DFT results

| crystal | space group | case | theory | zero phonon line (hole capture at charge -1) [eV] | relaxation energy (hole capture at charge -1) [eV] | mean phonon energy (hole capture at charge -1) [meV] | lower bound on the Huang Rhys factor (hole capture at charge -1) | classical barrier to nonradiative capture (hole capture at charge -1) [eV] | emission peak if radiative (hole capture at charge -1) [eV] |
|---|---|---|---|---|---|---|---|---|---|
| Sr6YAl(BO3)6 | R-3 | Si on B's site | r2SCAN with HSE06 band edges | 4.35 | 1.63 | 78 | 21.0 | 1.13 | 2.72 |